orthorhombic YPtIn₂ (space group Cmcm) / r2SCAN / absorptive part of the interband relative permittivity at 3 eV: 12 / absorptive part of the interband relative permittivity at 5 eV: 7.5
cubic Ti₂MnRh (space group Fm3̄m) / r2SCAN / absorptive part of the interband relative permittivity at 3 eV: 22 / absorptive part of the interband relative permittivity at 5 eV: 12
Sr3Pd2Au2Si4 (space group Immm) / r2SCAN / absorptive part of the interband relative permittivity at 3 eV: 6.1 / absorptive part of the interband relative permittivity at 5 eV: 8.1
orthorhombic Ni₅PdAl₆ (space group Cmmm) / r2SCAN / absorptive part of the interband relative permittivity at 3 eV: 14 / absorptive part of the interband relative permittivity at 5 eV: 8.4
tetragonal Ta₅Mn₄Pd (space group P4/mmm) / r2SCAN / absorptive part of the interband relative permittivity at 0.5 eV: 68 / absorptive part of the interband relative permittivity at 0.75 eV: 66 / absorptive part of the interband relative permittivity at 1 eV: 28 / absorptive part of the interband relative permittivity at 1.25 eV: 22 / absorptive part of the interband relative permittivity at 1.5 eV: 30 / absorptive part of the interband relative permittivity at 2 eV: 30
cubic La₄Pb₃ (space group I4̄3d) / r2SCAN / absorptive part of the interband relative permittivity at 0.5 eV: 22 / absorptive part of the interband relative permittivity at 0.75 eV: 35 / absorptive part of the interband relative permittivity at 1 eV: 29 / absorptive part of the interband relative permittivity at 1.25 eV: 20 / absorptive part of the interband relative permittivity at 1.5 eV: 17 / absorptive part of the interband relative permittivity at 2 eV: 17
Y2TiRh4P3 (space group P-4m2) / r2SCAN / absorptive part of the interband relative permittivity at 3 eV: 16 / absorptive part of the interband relative permittivity at 5 eV: 8.6
tetragonal Co₂RuZnN (space group P4/mmm) / r2SCAN / absorptive part of the interband relative permittivity at 0.5 eV: 36 / absorptive part of the interband relative permittivity at 0.75 eV: 46 / absorptive part of the interband relative permittivity at 1 eV: 43 / absorptive part of the interband relative permittivity at 1.25 eV: 39 / absorptive part of the interband relative permittivity at 1.5 eV: 37 / absorptive part of the interband relative permittivity at 2 eV: 21
AgZnAl (space group Imm2) / r2SCAN / absorptive part of the interband relative permittivity at 0.5 eV: 48 / absorptive part of the interband relative permittivity at 0.75 eV: 55 / absorptive part of the interband relative permittivity at 1 eV: 62 / absorptive part of the interband relative permittivity at 1.25 eV: 46 / absorptive part of the interband relative permittivity at 1.5 eV: 29 / absorptive part of the interband relative permittivity at 2 eV: 20
TaVGaC (space group P63mc) / r2SCAN / absorptive part of the interband relative permittivity at 0.5 eV: 32 / absorptive part of the interband relative permittivity at 0.75 eV: 32 / absorptive part of the interband relative permittivity at 1 eV: 34 / absorptive part of the interband relative permittivity at 1.25 eV: 24 / absorptive part of the interband relative permittivity at 1.5 eV: 17 / absorptive part of the interband relative permittivity at 2 eV: 16
rhombohedral Ca₂Rh₃Si (space group R3̄m) / r2SCAN / absorptive part of the interband relative permittivity at 0.5 eV: 34 / absorptive part of the interband relative permittivity at 0.75 eV: 40 / absorptive part of the interband relative permittivity at 1 eV: 38 / absorptive part of the interband relative permittivity at 1.25 eV: 28 / absorptive part of the interband relative permittivity at 1.5 eV: 23 / absorptive part of the interband relative permittivity at 2 eV: 24
tetragonal CoIrGaAl (space group P4mm) / r2SCAN / absorptive part of the interband relative permittivity at 3 eV: 12 / absorptive part of the interband relative permittivity at 5 eV: 7.9
hexagonal RuB (space group P6₃/mmc) / r2SCAN / absorptive part of the interband relative permittivity at 0.5 eV: 0.68 / absorptive part of the interband relative permittivity at 0.75 eV: 0.86 / absorptive part of the interband relative permittivity at 1 eV: 1.7 / absorptive part of the interband relative permittivity at 1.25 eV: 2.1 / absorptive part of the interband relative permittivity at 1.5 eV: 2.7 / absorptive part of the interband relative permittivity at 2 eV: 10
orthorhombic NbRh₄Ga₃ (space group Pmma) / r2SCAN / absorptive part of the interband relative permittivity at 0.5 eV: 47 / absorptive part of the interband relative permittivity at 0.75 eV: 40 / absorptive part of the interband relative permittivity at 1 eV: 43 / absorptive part of the interband relative permittivity at 1.25 eV: 29 / absorptive part of the interband relative permittivity at 1.5 eV: 24 / absorptive part of the interband relative permittivity at 2 eV: 19
orthorhombic ScNiGa (space group Pnma) / r2SCAN / absorptive part of the interband relative permittivity at 0.5 eV: 85 / absorptive part of the interband relative permittivity at 0.75 eV: 43 / absorptive part of the interband relative permittivity at 1 eV: 24 / absorptive part of the interband relative permittivity at 1.25 eV: 20 / absorptive part of the interband relative permittivity at 1.5 eV: 18 / absorptive part of the interband relative permittivity at 2 eV: 20
ScTaMn4 (space group R3m) / r2SCAN / absorptive part of the interband relative permittivity at 0.5 eV: 53 / absorptive part of the interband relative permittivity at 0.75 eV: 43 / absorptive part of the interband relative permittivity at 1 eV: 41 / absorptive part of the interband relative permittivity at 1.25 eV: 35 / absorptive part of the interband relative permittivity at 1.5 eV: 31 / absorptive part of the interband relative permittivity at 2 eV: 26
orthorhombic La₃Pd₃Ge (space group Imm2) / r2SCAN / absorptive part of the interband relative permittivity at 3 eV: 10 / absorptive part of the interband relative permittivity at 5 eV: 7.0
orthorhombic SrCu₂ZnAl (space group Imm2) / r2SCAN / absorptive part of the interband relative permittivity at 3 eV: 6.0 / absorptive part of the interband relative permittivity at 5 eV: 4.2
orthorhombic Nb₅NiRu₆ (space group Immm) / r2SCAN / absorptive part of the interband relative permittivity at 3 eV: 33 / absorptive part of the interband relative permittivity at 5 eV: 15
Pd7AuTe2 (space group I4/mmm) / r2SCAN / absorptive part of the interband relative permittivity at 3 eV: 10 / absorptive part of the interband relative permittivity at 5 eV: 4.2
orthorhombic Tm₂Ni₂Al (space group Immm) / r2SCAN / absorptive part of the interband relative permittivity at 3 eV: 12 / absorptive part of the interband relative permittivity at 5 eV: 5.9
tetragonal MgPd₅Au₂ (space group I4/mmm) / r2SCAN / absorptive part of the interband relative permittivity at 0.5 eV: 47 / absorptive part of the interband relative permittivity at 0.75 eV: 38 / absorptive part of the interband relative permittivity at 1 eV: 32 / absorptive part of the interband relative permittivity at 1.25 eV: 28 / absorptive part of the interband relative permittivity at 1.5 eV: 23 / absorptive part of the interband relative permittivity at 2 eV: 14
tetragonal Rh₄AgZnGa₂ (space group P4/mmm) / r2SCAN / absorptive part of the interband relative permittivity at 3 eV: 11 / absorptive part of the interband relative permittivity at 5 eV: 6.4
orthorhombic YNi₂Al (space group Pmma) / r2SCAN / absorptive part of the interband relative permittivity at 0.5 eV: 79 / absorptive part of the interband relative permittivity at 0.75 eV: 55 / absorptive part of the interband relative permittivity at 1 eV: 40 / absorptive part of the interband relative permittivity at 1.25 eV: 31 / absorptive part of the interband relative permittivity at 1.5 eV: 25 / absorptive part of the interband relative permittivity at 2 eV: 16